DFT results

TaAsO5 (P4/n, no. 85) by r2SCAN (remark: doubtful: two programs disagree under PBEsol) → birefringence (ne − no) 0.030
Te2Se (P63mc, no. 186), T = 300 K by r2SCAN+rVV10 → median mean free path (MFP) of heat-conducting phonons 17 nm, median group velocity of heat-carrying phonons 1.5 km/s, κ-weighted median phonon relaxation time 10 ps
HfCo2Zn (P4/mmm, no. 123) by r2SCAN → ε2^inter(3 eV) 18, ε2^inter(5 eV) 9.4
rock salt NaH, (2 1 0) facet, outermost layer a half-occupied layer of NaH, subsurface NaH by r2SCAN → surface energy γ 0.41 J/m²
Ge0.75Cd0.25Se (Pnma, no. 62), disordered solid solution by HSE06 (remark: The cell didn't keep the structure that is given, since its atoms moved up to 2.6 Å from their sites and it was strained by 11%, so its values are those of a distorted form) → bandgap calculated with spin–orbit coupling (SOC) 1.40 eV
SrFe2O4 (P21/c, no. 14) by r2SCAN+U (remark: without LO-TO splitting) → ω_max(Γ) 764 cm⁻¹
BaSiO3 (C2/c, no. 15), T = 600 K by r2SCAN → frequency ω at which the normalized cumulative κL reaches 50% 45 cm⁻¹, frequency ω at which the normalized cumulative κL reaches 90% 144 cm⁻¹
KLiF2 (P4/nmm, no. 129) by r2SCAN shifted to the HSE06 gap → n∞ 1.40, ε∞ 1.95, index of refraction n for 589 nm light 1.40, zero-frequency electronic birefringence Δn(0) 0.004, birefringence (λ = 589 nm) 0.004, Abbe coefficient 110
Ga2Al4P3Sb3 (Pmm2, no. 25) by PBEsol → me* 0.13 m₀
MnAu6Sn (C2/m, no. 12) by r2SCAN → number of 3d electrons per manganese atom in filled states 5.4, normalized first moment of the occupied Mn 3d projected density of states about EF -3.59 eV, number of 5d electrons per gold atom in filled states 9.7, normalized first moment of the occupied Au 5d projected density of states about EF -4.69 eV, number of 5s electrons per tin atom in filled states 1.7, normalized first moment of the occupied Sn 5s projected density of states about EF -7.30 eV
EuTl2 (P63/mmc, no. 194) by r2SCAN (remark: may be too low, without LO-TO splitting) → highest phonon frequency ω_max 115 cm⁻¹
Y2SiO4S (Pbcm, no. 57), (0 1 1) facet, outermost layer O, subsurface S by r2SCAN → energy of the lowest unoccupied surface state below the CBM 0.38 eV, directionally averaged tensile surface stress 2.3 N/m
KPbP (P63mc, no. 186) by r2SCAN+rVV10 → electron DOS mass mde 0.18 m₀, 300 K effective density of conduction-band states NC 2e+18 cm⁻³, gap to the next-higher conduction band 0.41 eV, hole effective mass mh* 0.53 m₀, density of states effective mass of holes 1.7 m₀, Nv at 300 K 5.3e+19 cm⁻³
CsLiPbS2 (C2/m, no. 12) by r2SCAN → non-SOC r2SCAN band gap 2.27 eV
BiCd2O2(AsO4) (Cmc21, no. 36) by r2SCAN → elastic modulus c44 29.4 GPa, elastic modulus c55 30.6 GPa, elastic modulus c66 9.8 GPa
MnGa2Br6 (C2/c) by r2SCAN+U+rVV10 → mean-field estimate of the ordering temperature 53 K, asymptotic Curie temperature -54 K, energy width of the spin-wave spectrum 5.4 meV, spin-wave velocity vsw (maximum) 2.7 km/s, lowest spin-wave speed c_min 0.38 km/s